When Cs₂S₂O₃·H₂O (C2/m, monoclinic) is calculated with DFT (r2SCAN), the isochoric heat capacity C_V at T = 50 K is 74 J/(mol K), the isochoric heat capacity C_V at T = 100 K is 111 J/(mol K), the isochoric heat capacity C_V at T = 200 K is 149 J/(mol K), the isochoric heat capacity C_V at T = 298 K is 173 J/(mol K), the isochoric heat capacity C_V at T = 600 K is 208 J/(mol K) and the isochoric heat capacity C_V at T = 1000 K is 224 J/(mol K).
When TmAgSe2 (P212121) is calculated with DFT (r2SCAN), the isochoric heat capacity C_V at T = 50 K is 48.8 J/(mol K), the isochoric heat capacity C_V at T = 100 K is 79.2 J/(mol K), the isochoric heat capacity C_V at T = 200 K is 93.6 J/(mol K), the isochoric heat capacity C_V at T = 298 K is 96.8 J/(mol K), the isochoric heat capacity C_V at T = 600 K is 99.2 J/(mol K) and the isochoric heat capacity C_V at T = 1000 K is 99.6 J/(mol K).
When Sm3NiAlS7 (P63) is calculated with DFT (r2SCAN), the isochoric heat capacity C_V at T = 50 K is 70 J/(mol K), the isochoric heat capacity C_V at T = 100 K is 161 J/(mol K), the isochoric heat capacity C_V at T = 200 K is 244 J/(mol K), the isochoric heat capacity C_V at T = 298 K is 271 J/(mol K), the isochoric heat capacity C_V at T = 600 K is 292 J/(mol K) and the isochoric heat capacity C_V at T = 1000 K is 296 J/(mol K).
When BaZn₃B₂O₆F₂ (P3̄, trigonal) is calculated with DFT (r2SCAN), the isochoric heat capacity C_V at T = 50 K is 52 J/(mol K), the isochoric heat capacity C_V at T = 100 K is 125 J/(mol K), the isochoric heat capacity C_V at T = 200 K is 206 J/(mol K), the isochoric heat capacity C_V at T = 298 K is 249 J/(mol K), the isochoric heat capacity C_V at T = 600 K is 309 J/(mol K) and the isochoric heat capacity C_V at T = 1000 K is 332 J/(mol K).
When TcNa₂Br₆ (P2₁/c, monoclinic) is calculated with r2SCAN+rVV10, the isochoric heat capacity C_V at T = 50 K is 105.3 J/(mol K), the isochoric heat capacity C_V at T = 100 K is 172.8 J/(mol K), the isochoric heat capacity C_V at T = 200 K is 208.8 J/(mol K), the isochoric heat capacity C_V at T = 298 K is 216.9 J/(mol K), the isochoric heat capacity C_V at T = 600 K is 222.3 J/(mol K) and the isochoric heat capacity C_V at T = 1000 K is 224.1 J/(mol K).
We ran r2SCAN+rVV10 on Cs2TiCl6 (Fm-3m) and found that its isochoric heat capacity C_V at T = 50 K is 91.8 J/(mol K), its isochoric heat capacity C_V at T = 100 K is 153.0 J/(mol K), its isochoric heat capacity C_V at T = 200 K is 198.0 J/(mol K), its isochoric heat capacity C_V at T = 298 K is 211.5 J/(mol K), its isochoric heat capacity C_V at T = 600 K is 221.4 J/(mol K) and its isochoric heat capacity C_V at T = 1000 K is 223.2 J/(mol K).
When AgGaSeS (I212121) is calculated with DFT (r2SCAN), the isochoric heat capacity C_V at T = 50 K is 36.8 J/(mol K), the isochoric heat capacity C_V at T = 100 K is 63.6 J/(mol K), the isochoric heat capacity C_V at T = 200 K is 86.4 J/(mol K), the isochoric heat capacity C_V at T = 298 K is 93.2 J/(mol K), the isochoric heat capacity C_V at T = 600 K is 98.0 J/(mol K) and the isochoric heat capacity C_V at T = 1000 K is 99.2 J/(mol K).
We ran DFT (r2SCAN) on monoclinic MoGd₂O₆ and found that its isochoric heat capacity C_V at T = 50 K is 32.4 J/(mol K), its isochoric heat capacity C_V at T = 100 K is 81.0 J/(mol K), its isochoric heat capacity C_V at T = 200 K is 142.2 J/(mol K), its isochoric heat capacity C_V at T = 298 K is 173.7 J/(mol K), its isochoric heat capacity C_V at T = 600 K is 207.9 J/(mol K) and its isochoric heat capacity C_V at T = 1000 K is 217.8 J/(mol K).
When TiMn₃Ba₄O₁₂ (R3̄m, rhombohedral) is calculated with r2SCAN+U, the isochoric heat capacity C_V at T = 50 K is 66 J/(mol K), the isochoric heat capacity C_V at T = 100 K is 166 J/(mol K), the isochoric heat capacity C_V at T = 200 K is 316 J/(mol K), the isochoric heat capacity C_V at T = 298 K is 394 J/(mol K), the isochoric heat capacity C_V at T = 600 K is 468 J/(mol K) and the isochoric heat capacity C_V at T = 1000 K is 486 J/(mol K).
When LaMg2TaN4 (Pmn21) is calculated with DFT (r2SCAN), the isochoric heat capacity C_V at T = 50 K is 24.8 J/(mol K), the isochoric heat capacity C_V at T = 100 K is 60.8 J/(mol K), the isochoric heat capacity C_V at T = 200 K is 118.4 J/(mol K), the isochoric heat capacity C_V at T = 298 K is 150.4 J/(mol K), the isochoric heat capacity C_V at T = 600 K is 184.0 J/(mol K) and the isochoric heat capacity C_V at T = 1000 K is 193.6 J/(mol K).
We ran r2SCAN+U on Fe2O(PO4) (C2/c) and found that its isochoric heat capacity C_V at T = 50 K is 18.4 J/(mol K), its isochoric heat capacity C_V at T = 100 K is 57.6 J/(mol K), its isochoric heat capacity C_V at T = 200 K is 110.4 J/(mol K), its isochoric heat capacity C_V at T = 298 K is 140.0 J/(mol K), its isochoric heat capacity C_V at T = 600 K is 176.8 J/(mol K) and its isochoric heat capacity C_V at T = 1000 K is 190.4 J/(mol K).
When Fe₃BO₃F₃ (P6₃/m, hexagonal) is calculated with r2SCAN+U, the isochoric heat capacity C_V at T = 50 K is 27 J/(mol K), the isochoric heat capacity C_V at T = 100 K is 83 J/(mol K), the isochoric heat capacity C_V at T = 200 K is 155 J/(mol K), the isochoric heat capacity C_V at T = 298 K is 188 J/(mol K), the isochoric heat capacity C_V at T = 600 K is 227 J/(mol K) and the isochoric heat capacity C_V at T = 1000 K is 240 J/(mol K).
When RuCo₂Ba₃O₉ (Cm, monoclinic) is calculated with r2SCAN+U, the isochoric heat capacity C_V at T = 50 K is 60 J/(mol K), the isochoric heat capacity C_V at T = 100 K is 135 J/(mol K), the isochoric heat capacity C_V at T = 200 K is 242 J/(mol K), the isochoric heat capacity C_V at T = 298 K is 297 J/(mol K), the isochoric heat capacity C_V at T = 600 K is 351 J/(mol K) and the isochoric heat capacity C_V at T = 1000 K is 366 J/(mol K).
We ran r2SCAN+U on Cr₂P₃O₁₂ (R3̄c, rhombohedral) and found that its isochoric heat capacity C_V at T = 50 K is 41 J/(mol K), its isochoric heat capacity C_V at T = 100 K is 107 J/(mol K), its isochoric heat capacity C_V at T = 200 K is 214 J/(mol K), its isochoric heat capacity C_V at T = 298 K is 280 J/(mol K), its isochoric heat capacity C_V at T = 600 K is 369 J/(mol K) and its isochoric heat capacity C_V at T = 1000 K is 401 J/(mol K).
We ran r2SCAN+U+rVV10 on CdCl2-type CoCl₂ and found that its isochoric heat capacity C_V at T = 50 K is 17.1 J/(mol K), its isochoric heat capacity C_V at T = 100 K is 43.2 J/(mol K), its isochoric heat capacity C_V at T = 200 K is 63.9 J/(mol K), its isochoric heat capacity C_V at T = 298 K is 69.6 J/(mol K), its isochoric heat capacity C_V at T = 600 K is 73.5 J/(mol K) and its isochoric heat capacity C_V at T = 1000 K is 74.4 J/(mol K). In the lab, it shows a heat capacity of 78.6 J/(mol K) (298 K).
When TaAg₃Se₂S₂ (Cmm2, orthorhombic) is calculated with r2SCAN+rVV10, the isochoric heat capacity C_V at T = 50 K is 78.4 J/(mol K), the isochoric heat capacity C_V at T = 100 K is 131.2 J/(mol K), the isochoric heat capacity C_V at T = 200 K is 173.6 J/(mol K), the isochoric heat capacity C_V at T = 298 K is 187.2 J/(mol K), the isochoric heat capacity C_V at T = 600 K is 196.0 J/(mol K) and the isochoric heat capacity C_V at T = 1000 K is 198.4 J/(mol K).
We ran r2SCAN+U on CrSrNaF₆ (P2₁/c, monoclinic) and found that its isochoric heat capacity C_V at T = 50 K is 44.1 J/(mol K), its isochoric heat capacity C_V at T = 100 K is 99.9 J/(mol K), its isochoric heat capacity C_V at T = 200 K is 163.8 J/(mol K), its isochoric heat capacity C_V at T = 298 K is 190.8 J/(mol K), its isochoric heat capacity C_V at T = 600 K is 215.1 J/(mol K) and its isochoric heat capacity C_V at T = 1000 K is 220.5 J/(mol K).
We ran DFT (r2SCAN) on CuYS₂ (P2₁2₁2₁, orthorhombic) and found that its isochoric heat capacity C_V at T = 50 K is 28.8 J/(mol K), its isochoric heat capacity C_V at T = 100 K is 59.6 J/(mol K), its isochoric heat capacity C_V at T = 200 K is 85.2 J/(mol K), its isochoric heat capacity C_V at T = 298 K is 92.4 J/(mol K), its isochoric heat capacity C_V at T = 600 K is 98.0 J/(mol K) and its isochoric heat capacity C_V at T = 1000 K is 99.2 J/(mol K).
When GdTa7O19 (P-6c2) is calculated with DFT (r2SCAN), the isochoric heat capacity C_V at T = 50 K is 84 J/(mol K), the isochoric heat capacity C_V at T = 100 K is 213 J/(mol K), the isochoric heat capacity C_V at T = 200 K is 400 J/(mol K), the isochoric heat capacity C_V at T = 298 K is 502 J/(mol K), the isochoric heat capacity C_V at T = 600 K is 618 J/(mol K) and the isochoric heat capacity C_V at T = 1000 K is 651 J/(mol K).
We ran DFT (r2SCAN) on β-TiAl₂O₅ and found that its isochoric heat capacity C_V at T = 50 K is 6.4 J/(mol K), its isochoric heat capacity C_V at T = 100 K is 34.4 J/(mol K), its isochoric heat capacity C_V at T = 200 K is 96.0 J/(mol K), its isochoric heat capacity C_V at T = 298 K is 134.4 J/(mol K), its isochoric heat capacity C_V at T = 600 K is 178.4 J/(mol K) and its isochoric heat capacity C_V at T = 1000 K is 191.2 J/(mol K). In experiments on TiAl2O5 (Cmcm), the heat capacity is 136.4 J/(mol K) (298 K).
When CrCoF₆ (P1̄, triclinic) is calculated with r2SCAN+U, the isochoric heat capacity C_V at T = 50 K is 20.8 J/(mol K), the isochoric heat capacity C_V at T = 100 K is 68.0 J/(mol K), the isochoric heat capacity C_V at T = 200 K is 132.0 J/(mol K), the isochoric heat capacity C_V at T = 298 K is 161.6 J/(mol K), the isochoric heat capacity C_V at T = 600 K is 188.8 J/(mol K) and the isochoric heat capacity C_V at T = 1000 K is 195.2 J/(mol K).
We ran r2SCAN+rVV10 on BaAgBiSe3 (P21/m) and found that its isochoric heat capacity C_V at T = 50 K is 81.0 J/(mol K), its isochoric heat capacity C_V at T = 100 K is 124.2 J/(mol K), its isochoric heat capacity C_V at T = 200 K is 142.8 J/(mol K), its isochoric heat capacity C_V at T = 298 K is 146.4 J/(mol K), its isochoric heat capacity C_V at T = 600 K is 148.8 J/(mol K) and its isochoric heat capacity C_V at T = 1000 K is 149.4 J/(mol K).
We ran r2SCAN+rVV10 on CsVS2 (C2/c) and found that its isochoric heat capacity C_V at T = 50 K is 36.8 J/(mol K), its isochoric heat capacity C_V at T = 100 K is 58.4 J/(mol K), its isochoric heat capacity C_V at T = 200 K is 80.0 J/(mol K), its isochoric heat capacity C_V at T = 298 K is 89.2 J/(mol K), its isochoric heat capacity C_V at T = 600 K is 96.8 J/(mol K) and its isochoric heat capacity C_V at T = 1000 K is 98.8 J/(mol K).
When zinc blende GaAs (F4̄3m, cubic) is calculated with DFT (r2SCAN), the isochoric heat capacity C_V at T = 50 K is 13.2 J/(mol K), the isochoric heat capacity C_V at T = 100 K is 29.2 J/(mol K), the isochoric heat capacity C_V at T = 200 K is 42.6 J/(mol K), the isochoric heat capacity C_V at T = 298 K is 46.4 J/(mol K), the isochoric heat capacity C_V at T = 600 K is 49.0 J/(mol K) and the isochoric heat capacity C_V at T = 1000 K is 49.6 J/(mol K). In the lab, GaAs (F-43m) shows a heat capacity of 50.6 J/(mol K) (zincblende, 300 K).